Calculated properties

Sr2OTe (P4/nmm, No. 129) by the RPA on the bulk modulus (on r2SCAN's orbitals) -> bulk modulus K calculated within the RPA 50 GPa